DFT results

crystal; space group; theory; remark; result
C51S; R3, No. 146; HSE06; -; total spin moment per formula unit 0.00 μB
CaSnF6; P-31c, No. 163; rev-vdW-DF2; -; net magnetic moment 0.00 μB per formula unit
Ti2TaMo2; R-3m, No. 166; r2SCAN; the magnetic order is undecided; total spin moment 0.2 μB per formula unit
Na2CaSb2; P4/mbm, No. 127; r2SCAN+rVV10; -; magnetic moment 0.00 μB/formula unit
MnVSn2Se8; P-1, No. 2; LDA+SOC; not the ground state; total spin moment 3.54 μB/formula unit
NaCaCrF6; P-31c, No. 163; r2SCAN; -; net moment 3.00 μB/formula unit
Sc2AlTi2N3; P6_3/mmc, No. 194; r2SCAN; the magnetic order is undecided; total magnetic moment per formula unit 0.57 Bohr magnetons
Ir3Rh3Co10; C2, No. 5; PBEsol; another spin order may be lower; magnetic moment per formula unit 15.2 μB